{"compound": "Ba4Zr3O10 (barium zirconium oxide)", "space_group": "I4/mmm, no. 139", "method": "HSE06", "a [Å]": 4.193, "c [Å]": 30.16, "mass density [g/cm3]": 6.157, "average distance from each atom to its closest neighbor [Å]": 2.256}
{"compound": "K2Zn(H2P2O7)2·2H2O", "space_group": "P-1", "system": "interstitial O, in the growth that favours it most", "method": "r²SCAN with HSE06 band edges", "formation energy E_f of the defect with charge +2 for a Fermi level at the top of the valence band [eV]": 0.45, "formation energy E_f of the defect with charge +1 for a Fermi level at the top of the valence band [eV]": 1.35, "formation energy E_f of the defect with charge 0 for a Fermi level at the top of the valence band [eV]": 3.23, "formation energy E_f of the defect with charge -1 for a Fermi level at the top of the valence band [eV]": 6.13, "formation energy E_f of the defect with charge -2 for a Fermi level at the top of the valence band [eV]": 9.45}
{"compound": "ZrSiO3", "space_group": "R-3, no. 148", "method": "r²SCAN+U+rVV10", "formation energy [eV atom⁻¹]": -2.8}
{"compound": "MgZn2N2 (magnesium zinc nitride)", "space_group": "P-3m1, no. 164", "system": "(01-11) surface, terminated by N over MgZn2", "method": "r²SCAN", "change in distance of the outermost N atoms from the slab midplane on relaxation [Å]": -0.12}
{"compound": "Y3Sc4AlN8", "space_group": "P2", "system": "neutral Al-on-Sc antisite (site 4 of 4), 32-atom cell", "method": "evGW0@r²SCAN", "calculated largest gap near E_F [eV]": 1.141, "calculated energy of the lowest unoccupied state relative to the highest occupied state [eV]": 1.141}
{"compound": "Bi6Ti3TeO18", "space_group": "P1", "system": "N on O's site, site 1a at 0.39 0.36 0.41, in the growth that favours it most", "method": "r²SCAN with HSE06 band edges", "formation energy E_f of the defect with charge +1 for a Fermi level at the top of the valence band [eV]": 3.14, "formation energy E_f of the defect with charge 0 for a Fermi level at the top of the valence band [eV]": 4.30, "formation energy E_f of the defect with charge -1 for a Fermi level at the top of the valence band [eV]": 5.76}
{"compound": "NaVO3 (sodium vanadium trioxide)", "space_group": "R-3, no. 148", "method": "DD-r²SCANH", "difference between the lowest direct and fundamental band gaps (E_dir − E_g) in DD-r2SCANH [eV]": 0.00}
{"compound": "Ge(100)/Sr3V2O8(0001) interface", "method": "r²SCAN+rVV10 with HSE06 band edges", "barrier height for holes going from Ge to Sr3V2O8 [eV]": 3.95, "barrier height for electrons going from Sr3V2O8 to Ge [eV]": -0.61}
{"compound": "intermetallic Rh4IrPt4", "space_group": "I4/mmm, no. 139", "method": "r²SCAN", "Bader partial charge averaged over Rh sites [e]": 0.16, "Bader partial charge averaged over Ir sites [e]": 0.06, "Bader partial charge averaged over Pt sites [e]": -0.17}
{"compound": "chalcopyrite BeGeN2", "method": "r²SCAN", "directionally averaged hole effective mass (harmonic mean) [m₀]": 0.525}
{"compound": "TmNi2P2", "space_group": "I4/mmm", "method": "r²SCAN", "450 nm reflectance [%]": 44, "550 nm reflectance [%]": 43, "633 nm reflectance [%]": 48, "650 nm reflectance [%]": 50}
{"compound": "WSi2(001)/SrSb2O6(10-12)", "method": "r²SCAN+rVV10", "remark": "this method failed a lab check: work of separation", "interfacial work of separation [J m-2]": 2.00}
{"compound": "Ba3Mg2In4", "space_group": "C2/m", "method": "r²SCAN", "N_5d(E_F) of Ba in states/(eV·Ba atom)": 0.68, "N_5s(E_F) of In in states/(eV·In atom)": 0.022, "N_5p(E_F) of In in states/(eV·In atom)": 0.85}
{"compound": "Ag3Ti3S8 (silver titanium sulfide)", "space_group": "R-3m, no. 166", "method": "r²SCAN", "plasma frequency [eV]": 1.75, "√⟨v_F²⟩ [×10⁵ m/s]": 2.70, "figure of merit ρ_0λ [×10⁻¹⁶ Ω m²]": 46.3, "ω_p,min [eV]": 1.48, "Drude plasma energy (maximum over directions) [eV]": 2.18, "ρ_0λ along the best axis [×10⁻¹⁶ Ω m²]": 32.2}
{"compound": "K2Hf(PO4)2", "space_group": "P-3, no. 147", "method": "r²SCAN", "V/N [A^3/atom]": 16}
{"compound": "Pb8O5(AsO4)2", "space_group": "C2/m, no. 12", "method": "r²SCAN+SOC", "valence-band spin splitting [meV]": 0.00, "valence-band spin-splitting strength α_v [eV Å]": 0.00, "magnitude of the conduction-band spin splitting [meV]": 0.00, "conduction-band spin-splitting constant α [eV Å]": 0.00}
{"compound": "intermetallic Ba2Ag3In", "space_group": "Cm, no. 8", "method": "PBEsol", "shear modulus [GPa]": 14, "elastic modulus [GPa]": 38}
{"compound": "NaEu3Ti4O12 (sodium europium titanium oxide)", "space_group": "Pm, no. 6", "method": "r²SCAN", "nearest-neighbour bond length d(Ti–O) [Å]": 1.87, "nearest-neighbour bond length d(Na–O) [Å]": 2.37, "nearest-neighbour bond length d(Eu–O) [Å]": 2.43}
{"compound": "intermetallic Ba3Sn2", "space_group": "P43212, no. 96", "method": "r²SCAN shifted to the HSE06 gap", "n(0)": 4.27, "clamped-ion dielectric permittivity ε(∞)": 18.3, "refractive index n (λ = 589 nm)": 3.42, "static electronic birefringence": 0.073, "double refraction for 589 nm light": 0.438, "direct absorption edge (α = 1 μm⁻¹) [eV]": 0.92}
{"compound": "MgTa2O6", "space_group": "P321", "method": "r²SCAN", "maximum Pockels coefficient r_max [pm/V]": 1.30, "maximum n³r [pm/V]": 13.5, "largest electro-optic n³r normalised to the permittivity along the field [pm/V]": 0.62}
{"compound": "MgSn4As5", "space_group": "P3m1", "method": "r²SCAN+rVV10", "plasma frequency [eV]": 1.07, "√⟨v_F²⟩ [×10⁵ m/s]": 3.46, "figure of merit ρ_0λ [×10⁻¹⁶ Ω m²]": 155, "ω_p,min [eV]": 0.13, "Drude plasma energy (maximum over directions) [eV]": 1.30, "ρ_0λ along the best axis [×10⁻¹⁶ Ω m²]": 104}
{"compound": "ZnInF6 (zinc indium fluoride)", "space_group": "R-3, no. 148", "system": "at 300 K", "method": "r²SCAN", "Λ_median of heat-carrying phonons [nm]": 18, "median group speed of heat-conducting phonon modes [km s⁻¹]": 2.8, "thermal-conductivity-weighted median phonon lifetime [ps]": 6.1}
{"compound": "ScSbSe2", "space_group": "Pm, no. 6", "method": "r²SCAN+rVV10", "calculated energy band gap [eV]": 0.0}
{"compound": "PrCuS2 (praseodymium copper sulfide)", "space_group": "P21/c, no. 14", "method": "r²SCAN", "mean Pr Bader volume [Å3]": 19.1, "mean Cu Bader volume [Å3]": 13.1, "mean S Bader volume [Å3]": 24.6}